DFT results

| Crystal | Case | Functional | Estimated depth of Ce³⁺'s 5d level below the conduction band [eV] |
|---|---|---|---|
| orthorhombic lanthanum lutetium oxide | site: Lu | r²SCAN+U, at the ground state's structure | 0.79 |